DFT results

Q: What does r2SCAN+U give for trigonal Cs2Ba2V3F12 (space group P-3m1, no. 164)?
A: The highest magnetic moment on any atom is 2.23 μ_B, the saturation magnetization is 0.00 T and the min(E_non-FM) − EFM is -75 meV per magnetic atom.

Task: estimate the r2SCAN result for tetragonal Sr2NiNbO6 (space group P4/m, no. 83) (remark: the magnetic order is undecided).
Answer: highest magnetic moment on any atom 1.04 μ_B, saturation magnetization 0.00 T, magnitude of the spin polarization at the Fermi level 0.0 % and min(E_non-FM) − EFM -2 meV per magnetic atom